At the r2SCAN level, Cr3Ge [Pm-3n] shows a field gradient Vzz (Cr) of -1.35 ×10²¹ V/m², a field gradient's asymmetry (Cr) of 0.92, a quadrupole coupling size (Cr) of 4.88 MHz, a highest NQR line (Cr) of 2.76 MHz, a field gradient Vzz (Ge) of 1.06 ×10²¹ V/m² and a field gradient's asymmetry (Ge) of 0.00. According to r2SCAN+rVV10, C24H18Cl4N2O8 [P-1] has a shear modulus of 7.1 GPa, a Young's modulus of 18.9 GPa, a Poisson ratio of 0.32, a density of 1.75 g/cm³, a hydrostatic bulk modulus of 15.9 GPa and a universal anisotropy index of 6.9. According to r2SCAN, MnPd2Au [Fm-3m] has a volume of 16 Å³/atom. According to r2SCAN+rVV10, a MgCu2-type ScNi2(111)/hexagonal Tb(0001) stack has a work of separation of 3.73 J/m², a shortest distance across of 2.48 Å and a contact potential of 1.44 eV. At the r2SCAN+rVV10 level, rhombohedral MnZnF6 [#148] shows a formation energy of -2.7 eV/atom. At the r2SCAN+rVV10 level, orthorhombic CuErBaSe3 [#63] shows a distance to the next valence band of 0.03 eV. At the Boltzmann equation in PET-OMat, on a structure that the potential relaxed and DFT didn't level, trigonal NiZnO2 [#156] (temperature: 300) shows a share of the lattice thermal conductivity that is tunnelling between modes at 300 K by the Boltzmann equation in a learned potential of 3.00 %, a share of the heat-carrying phonons' scattering that is by four-phonon collisions at 300 K by the Boltzmann equation in a learned potential of 15.0 %, a free path beyond which half of the heat is carried at 300 K by the Boltzmann equation in a learned potential of 12.7 nm, a lattice thermal conductivity along a at 300 K by the Boltzmann equation in a learned potential of 7.86 W/(m K), a lattice thermal conductivity along b at 300 K by the Boltzmann equation in a learned potential of 7.86 W/(m K) and a lattice thermal conductivity along c at 300 K by the Boltzmann equation in a learned potential of 6.66 W/(m K). At the r2SCAN level, orthorhombic Ca2GeN [#63] shows a formation energy of -0.8 eV/atom. According to SevenNet-0 (machine-learned potential), tetragonal Cu3RuMg4 [#123] has a shear modulus (Hill average) of 25.59 GPa, a Young's modulus (Hill average) of 70.01 GPa, an elastic constant C11 of 135.6 GPa, an elastic constant C12 of 45.64 GPa, an elastic constant C13 of 80.44 GPa and an elastic constant C33 of 111.7 GPa. At the r2SCAN+rVV10 with HSE06 band edges level, the point defect Sn_i in monoclinic tin(II) monofluorophosphate [#14] (in the growth regime where the defect forms most readily) shows a formation energy with Fermi level at valence band top (charge -2) of 9.12 eV. According to r2SCAN+U, monoclinic PaFe3O8 [#8] (remark: the magnetic order is undecided) has a magnetic moment of 0.2 μB/atom. According to r2SCAN50, MgZn2As2 [P-3m1] has a calculated smallest direct gap of 3.813 eV. According to HSE06, InSb3O6 [P-1] has a formation energy of -1.3 eV/atom. At the r2SCAN+rVV10 level, monoclinic Ca4Sb2O [#11] shows a field gradient Vzz (O) of -0.83 ×10²¹ V/m², a field gradient's asymmetry (O) of 0.38, a quadrupole coupling size (O) of 0.516 MHz and a highest NQR line (O) of 0.151 MHz. According to GW (G0W0 from PBE), trigonal Ca2SbI [#156] (in the Ca2BiI lattice) has a calculated band gap of 2.7 eV. At the PBEsol level, tetragonal TcRb2CsO4 [#82] shows a lowest optical phonon at the zone centre (negative if imaginary) of 45.64 cm⁻¹. According to optB86b-vdW, Sb substituting for As (site 4 of 4) in Al7P3As4 [P1] (1 in 8) (remark: doubtful: it includes the strain energy of another functional's geometry) has a substitution energy of 1.0 eV. At the r2SCAN level, orthorhombic Zr7Hf2Sc [#71] shows a reflectance (450 nm) of 54 %, a reflectance (550 nm) of 55 %, a reflectance (633 nm) of 57 % and a reflectance (650 nm) of 57 %. According to r2SCAN, ErIrGa [Pnma] has a states at the Fermi level per eV per atom of its element (Er 5d) of 0.50, a states at the Fermi level per eV per atom of its element (Ir 5d) of 0.38, a states at the Fermi level per eV per atom of its element (Ga 4s) of 0.040 and a states at the Fermi level per eV per atom of its element (Ga 4p) of 0.45. At the r2SCAN level, Ba2AuIn2 [C2/m] shows a states at Fermi level with spin-orbit coupling of 0.74 per eV per atom. According to r2SCAN, hexagonal barium oxide [#194] has a nearest neighbours (Ba–O) of 2.75 Å. According to HSE06, the point defect Sn_Al in Al25Hf12.5O62.5 glass (at.%) (remark: this method missed its lab check; a learned potential made the glass) has a standard deviation over sites of the vertical level above valence band (charge +1 to 0) of 0.07 eV, a standard deviation over sites of the vertical level above valence band (charge 0 to +1) of 0.26 eV, a standard deviation over sites of the vertical level above valence band (charge 0 to -1) of 0.15 eV and a standard deviation over sites of the vertical level above valence band (charge -1 to 0) of 0.42 eV. According to r2SCAN with HSE06 band edges, the point defect V_Al in tetragonal AlMnSi [#107] (in the growth regime where the defect forms most readily) has a formation energy with Fermi level in mid gap of 2.30 eV. At the r2SCAN level, monoclinic SnCdPb2Se2S2 [#6] ((100)-plane biaxial strain: +1.6%, cell clamped out of plane) shows a calculated band gap of 0.2 eV. According to r2SCAN+rVV10, monoclinic FeFrS2 [#15] has a sizes of spin moments (with spin-orbit coupling, Fe) of 3.28 μB. According to r2SCAN, tetragonal Pd4BaSbAs2 [#123] has an absorption of a small sphere in water (400 to 700 nm) of 27 μm²/μm³ and an absorption of a small sphere in water (700 to 1350 nm) of 7.3 μm²/μm³. At the r2SCAN level, the point defect N_i^{0} in tetragonal VSiSb [#129] (simulation box of 24 atoms) shows a largest shift of a host atom of 0.127 Å. At the r2SCAN level, the point defect V_Mo^{0} (next to 2 Mo and 6 Nb) in cubic Mo5Nb3 [#229] (supercell size: 32 atoms, chemical potential limit: Nb-rich) (remark: doubtful) shows a formation energy of 3.1 eV. At the r2SCAN level, hexagonal VCaGe3 [#194] shows a field gradient Vzz (Ca) of 0.44 ×10²¹ V/m², a field gradient's asymmetry (Ca) of 0.08, a quadrupole coupling size (Ca) of 0.434 MHz, a highest NQR line (Ca) of 0.093 MHz, a field gradient Vzz (V) of -3.14 ×10²¹ V/m² and a field gradient's asymmetry (V) of 0.05. According to r2SCAN, hexagonal AlPd3La2 [#194] has a unscreened plasma energy of free electrons of 2.86 eV, a least unscreened plasma energy over polarisations of 2.31 eV, a lowest plasmon of 11.97 eV, a plasmonic quality −ε1/ε2 at 633 nm of 0.30, a sunlight absorbed by an opaque piece of 39 % and a daylight through a 10 nm film of 24 %. According to rev-vdW-DF2, cubic AlAuScLi [#216] has a volume of 16 Å³/atom. According to BLYP, tetragonal PdHf4 [#139] has a density of states within about 0.2 eV of the Fermi level of 1.069 states/eV per atom.